crystal	space group	method	remark	highest Γ-point phonon frequency [cm⁻¹]
Ba2InPO6	No. 225	PET-OMat-S (machine-learned potential)	without LO-TO splitting	687
SrAg2Se2	No. 164	PBEsol	without LO-TO splitting	166
Ca2CdBi2	No. 36	PBEsol	without LO-TO splitting	219
Hf2Zr4B3C	No. 5	r²SCAN	without LO-TO splitting	586